First-principles data

r2SCAN with HSE06 band edges run on yttrium vanadium oxide YVO4 [I4_1/amd, #141], Si atom occupying a vanadium lattice site (Si_V) (remark: further charges may be stable) finished: emission width at 300 K (electron capture at charge 0) = 0.67 eV
DFT-r2SCAN run on BiAuOSe [P2_1, #4] finished: elastic constant (C46) = -1.6 GPa
r2SCAN+U run on Ca2NiPtO6 [P21/c], at 300 K finished: frequency below which heat is carried in 100 nm grains (50%) = 75 cm-1, frequency below which heat is carried in 100 nm grains (90%) = 209 cm-1
DFT-r2SCAN run on Mo-Pt-Ag compound MoPt6Ag [P4/mmm, #123] finished: field gradient's asymmetry (Mo) = 0.00, field gradient Vzz (Ag) = 3.90 ×10²¹ V/m², field gradient's asymmetry (Ag) = 0.00